First-principles data

compound & symmetry & system & theory & result \\
\hline
AgAuS2 & No. 14 & - & DFT-r2SCAN & electric field gradient V_zz at Ag -17.5 ×10²¹ V/m²; Ag quadrupolar asymmetry parameter η_Q 0.28 \\
SrC2-II & - & mobile electrons & HSE06 with spin–orbit coupling & Seebeck coefficient (1e+18 cm⁻³ doping, 900 K) -567 μV/K; Seebeck coefficient (1e+19 cm⁻³ doping, 900 K) -370 μV/K; Seebeck coefficient (1e+20 cm⁻³ doping, 900 K) -183 μV/K \\
La2BiO5 & C2 & - & DFT-HSE06 & calculated E_gap 2.01 eV \\
BaAl2GeS6 & No. 1 & T = 300 K & DFT-r2SCAN & ω at 50% κ_ph accumulation 38 cm^-1; ω at 90% κ_ph accumulation 210 cm^-1 \\
ZnCr2SnO6 & No. 146 & - & r2SCAN+U and HSE06 & elastic stiffness C15 6.1 GPa \\
MgCu3Ga3 & R-3 & - & DFT-r2SCAN & average interband ε₂ between 800 and 2500 nm 17 \\
W2MoSe6 & P3m1 & - & r2SCAN+rVV10 & CBM effective mass 0.73 m_e \\
Ta3W(PO4)6 & No. 146 & T = 300 K & r2SCAN+U & ω at 50% κ_ph accumulation 37 cm^-1 \\
BaLa2Ti3O10 & No. 63 & - & DFT-r2SCAN & powder d_eff 0.00 pm/V; maximum second-order NLO coefficient d for co-polarized fundamental and SH waves 0.00 pm/V \\
N2S3O & No. 9 & - & rVV10 & cell volume per atom 18.3 Å^3/atom \\
LaNb2Os2 & I4/mmm & - & DFT-PBEsol & net spin moment 0.00 μB/atom \\
BaNb2As2 & I4/mmm & - & DFT-r2SCAN & ΔH_f -0.90 eV/atom \\
In3GaP4 & No. 215 & - & r2SCAN+rVV10 & G 38 GPa; elastic modulus 98 GPa \\
SrCa3Pd & Pmn21 & - & r2SCAN+rVV10 & ε_1 at 633 nm -9.1; Im(ε) at 633 nm 5.0 \\
Ga2TeSeS & No. 9 & T = 600 K & r2SCAN+rVV10 & κ_L along a 2.0 W m⁻¹ K⁻¹; phonon thermal conductivity along b 1.7 W m⁻¹ K⁻¹; lattice thermal conductivity κ_l in the c direction 2.7 W m⁻¹ K⁻¹ \\
Co2Cr3O12 & No. 60 & - & r2SCAN+U & electron density-of-states effective mass 2.7 m_e; effective density of states in the conduction band at 300 K 1.1e+20 per cm³; energy separation to the next conduction band of the same spin 0.20 eV; m_h 13 m_e; m_h* (DOS) 7.2 m_e; effective DOS N_v (T = 300 K) 4.9e+20 per cm³ \\